Simulation summary

With GGA-PBEsol, we obtain for Al1 N4 Sc2 Y1 [Cm] a conventional cell volume (16 atoms) of 182.2 Å³ and a volume per atom of 11.39 Å³.

Calculations on Sc7W3O20 [P2/c] with r²SCAN+U yield a volume of the unit cell (Z = 2) of 699.0 Å³.

With GGA-PBEsol, we obtain for Sr2MnO4 [I4/mmm] a unit cell volume of 175.6 Å³, a number of atoms in the cell of 14 and a volume per atom of 12.54 Å³.

Calculations on Na7Co2O6 [C2/c] with r²SCAN+D4 yield a cell volume V of 834.6 Å³ and a number of atoms in the cell of 60.

Calculations on Y3GaN [Pm-3m] with PET-OMat-S (machine-learned potential) yield a cell volume of 107.1 Å³ and a number of formula units Z of 1.

With rVV10, we obtain for Zr3S4Se2 [P-3m1] a volume of the conventional unit cell (9 atoms) of 216.4 Å³ and a volume per atom of 24.04 Å³.

With r²SCAN+rVV10, we obtain for Au1 Ca1 Si1 [P63/mmc] a unit cell volume (6 atoms) of 129.6 Å³.

Calculations on C3 N1 Ti4 [Cmmm] with r²SCAN yield a unit-cell volume of 159.3 Å³ and a number of atoms in the cell of 16.

With r²SCAN, we obtain for Ag2 Ga1 Ho1 [Fm-3m] a volume of the conventional unit cell of 307.4 Å³ and a number of atoms in the cell of 16.

With LDA, we obtain for GeSb2Te4 [R3m] a unit cell volume (hexagonal axes) of 625.5 Å³, a number of atoms in the cell of 21 and a volume per atom of 29.79 Å³.

With GGA-PBEsol, we obtain for Cd4 S3 Se1 [Pm-3m] a cell volume of 162.1 Å³ and a number of formula units Z of 1.

Calculations on Nb2 Se3 [P21/m] with r²SCAN yield a conventional cell volume of 206.5 Å³, a number of formula units Z of 2 and a volume per atom of 20.65 Å³.

Calculations on Cl7 Cu2 Rb3 [Ccce] with r²SCAN+rVV10 yield a volume of the conventional unit cell (Z = 4) of 1238 Å³.

Calculations on hafnium disulfide [R-3m] with r²SCAN+rVV10 yield a conventional cell volume (hexagonal axes, Z = 3) of 206.0 Å³.

With MACE-MPA-0 (machine-learned potential), we obtain for Sc2 Y1 [R-3m] a unit-cell volume (hexagonal axes, Z = 3) of 244.9 Å³.

Calculations on CaY7N8 [Fm-3m] with r²SCAN yield a volume of the unit cell of 942.1 Å³, a number of atoms in the cell of 64 and a volume per atom of 14.72 Å³.

With rVV10, we obtain for TaSeS [Cm] a unit cell volume (24 atoms) of 519.0 Å³ and a volume per atom of 21.63 Å³.

Calculations on Co1 Fe1 Mn1 [Pnma] with HSE yield a unit cell volume (Z = 4) of 117.4 Å³ and a volume per atom of 9.785 Å³.

Calculations on Cd1 Cs1 Gd1 Se3 [Cmcm] with PBE+D3 yield a unit-cell volume of 749.3 Å³ and a number of atoms in the cell of 24.

Calculations on InBSb2 [P-4m2] with GGA-PBEsol yield a conventional cell volume (Z = 1) of 101.7 Å³.

With rev-vdW-DF2, we obtain for iron(II) bromide [P-3m1] a unit cell volume of 72.42 Å³, a number of atoms in the cell of 3 and a volume per atom of 24.14 Å³.

With r²SCAN+rVV10, we obtain for NaPF6 [P63] a unit cell volume of 671.5 Å³, a number of formula units Z of 6 and a volume per atom of 13.99 Å³.

Calculations on Nb10 Ta1 [C2/m] with GGA-PBEsol yield a cell volume (Z = 2) of 384.1 Å³ and a volume per atom of 17.46 Å³.

Calculations on Cu3 Rh1 Ti8 [P4/mmm] with r²SCAN yield a unit-cell volume (Z = 1) of 183.1 Å³.